Simulation summary

Within r²SCAN + SOC, n-type conduction in laurionite-type barium hydroxide iodide is found to have a Seebeck coefficient at 600 K (doping 1e+18 per cm³) of -575 μV/K, a Seebeck coefficient at 600 K (doping 1e+19 per cm³) of -378 μV/K, a Seebeck coefficient at 600 K (doping 1e+20 per cm³) of -194 μV/K and a Seebeck coefficient at 600 K (doping 1e+21 per cm³) of -74 μV/K.
Within HSE06 + SOC, free holes in monoclinic PdGeO₄ (C2/m) is found to have a Seebeck coefficient at 600 K (doping 1e+18 per cm³) of 788 μV/K, a Seebeck coefficient at 600 K (doping 1e+19 per cm³) of 590 μV/K, a Seebeck coefficient at 600 K (doping 1e+20 per cm³) of 392 μV/K and a Seebeck coefficient at 600 K (doping 1e+21 per cm³) of 204 μV/K.
Within HSE06 + SOC, free holes in triclinic BiTaO₄ (bismuth orthotantalate) (P1̄) is found to have a Seebeck coefficient at 600 K (doping 1e+18 per cm³) of 663 μV/K, a Seebeck coefficient at 600 K (doping 1e+19 per cm³) of 464 μV/K, a Seebeck coefficient at 600 K (doping 1e+20 per cm³) of 267 μV/K and a Seebeck coefficient at 600 K (doping 1e+21 per cm³) of 86 μV/K.
Within HSE06 + SOC, n-type conduction in trigonal CaZn₂N₂ (P3̄m1) is found to have a Seebeck coefficient at 600 K (doping 1e+18 per cm³) of -370 μV/K, a Seebeck coefficient at 600 K (doping 1e+19 per cm³) of -184 μV/K and a Seebeck coefficient at 600 K (doping 1e+20 per cm³) of -59 μV/K.